{"compound": "AlBPSb", "space_group": "P3m1", "system": "at 3 GPa", "method": "PET-MAD-S 1.6 (machine-learned potential)", "directionally averaged lattice thermal conductivity κ_L at 300 K [W/m-K]": 83.25, "basal-plane (⊥ c) lattice thermal conductivity at T = 300 K [W/m-K]": 96.72, "κ_ph ∥ c at 300 K [W/m-K]": 56.32, "mean κ_lat of the monoisotopic crystal at T = 300 K [W/m-K]": 86.51}
{"compound": "OH-functionalized Si surface made up of Br-Si-Si-OH dimers", "method": "DFT (PBE)", "strain and steric energy penalty [eV per dimer]": 0.02, "ionization potential [eV]": 4.97}
{"compound": "PtGe2", "space_group": "Pa-3", "method": "DFT (PBE)", "density [g/cc]": 9.84, "energy above the lowest-energy combination of other phases [meV atom⁻¹]": 81, "cohesive energy (E_coh) [eV atom⁻¹]": 4.60, "D(E_F) [per eV per atom]": 0.52}
{"compound": "GaAlSb2", "space_group": "P-4m2", "method": "hybrid DFT (HSE06)", "net spin moment [μ_B/atom]": 0.00}
{"compound": "BAl2AsSb2", "space_group": "I-4m2", "method": "PET-OMAD-S+D3(BJ) (machine-learned potential)", "frequency of the lowest Γ-point optical mode (negative values denote imaginary frequencies) [1/cm]": 69.03}
{"compound": "Ta4N5", "space_group": "I4/m", "method": "DFT (PBE)", "density [g/cc]": 12.95, "energy above the lowest-energy combination of other phases [meV atom⁻¹]": 38, "cohesive energy (E_coh) [eV atom⁻¹]": 7.63, "D(E_F) [per eV per atom]": 0.17}
{"compound": "AlBP2", "space_group": "P-4m2", "system": "at 10 GPa", "method": "DFT (PBEsol)", "calculated E_g (direct) [eV]": 0.409}
{"compound": "cubic perovskite SrGeO3", "method": "r2SCAN+rVV10", "density [g/cc]": 6.34, "energy above the lowest-energy combination of other phases [meV atom⁻¹]": 42, "cohesive energy (E_coh) [eV atom⁻¹]": 5.44, "experiment": "SrGeO3 (triclinic, P-1): density = 4.47 g/cm³ (direct density measurement)"}